Simulation summary

Crystal  Symmetry  Theory  Remark  Energy of mixing from Si2GeSn and Si2CSn in the P2/m structure [meV/atom]
Si4GeCSn2  Pm  PET-OMat-S (machine-learned potential)  doubtful: the cell and its end members may not have kept one structure  61.93